Simulation summary

Calculations on NaNiAsO4 (space group R-3) with DFT-r2SCAN yield a unit cell volume (hexagonal axes, 42 atoms) of 558.2 Å³.
With DFT-PBEsol, we obtain for Nb₆C₃N (space group R3, No. 146) a unit cell volume (hexagonal axes) of 377.4 Å³ and a number of formula units Z of 3.
With MACE-MPA-0 (machine-learned potential), we obtain for VMnB₆ (space group Cm, No. 8) a unit cell volume (Z = 2) of 120.6 Å³ and a volume per atom of 7.539 Å³.
Calculations on Cd4N2BrI (space group R-3m) with r²SCAN+SOC yield a unit cell volume (hexagonal axes, 24 atoms) of 473.1 Å³.
Calculations on Ir2ZnGa2 (space group I4/mmm) with DFT-PBE yield a unit cell volume of 159.8 Å³ and a number of atoms in the cell of 10.
With DFT-PBE, we obtain for NbZrN₂ (space group P4/mmm, No. 123) a unit cell volume of 45.78 Å³ and a number of atoms in the cell of 4.
With DFT-r2SCAN, we obtain for Ge₃WN₄ (space group P6₃, No. 173) a unit cell volume (Z = 2) of 309.1 Å³.
With DFT-r2SCAN, we obtain for TiCo2As2 (space group P-3m1) a unit cell volume of 72.50 Å³ and a number of atoms in the cell of 5.
Calculations on MgLiCl₂Br (space group P2₁/m, No. 11) with DFT-r2SCAN yield a unit cell volume (10 atoms) of 225.3 Å³.
With PET-MAD-S 1.6+D3(BJ) (machine-learned potential), we obtain for Mo₂S₃Se (space group P3m1, No. 156) a unit cell volume of 110.8 Å³ and a number of formula units Z of 1.
With MACE-MPA-0 (machine-learned potential), we obtain for CuRh₂Ti₃ (space group P-3m1, No. 164) a unit cell volume (6 atoms) of 89.36 Å³ and a volume per atom of 14.89 Å³.
With r²SCAN+rVV10, we obtain for Li₂Na₂TeO₅ (space group C2/m, No. 12) a unit cell volume (20 atoms) of 221.2 Å³.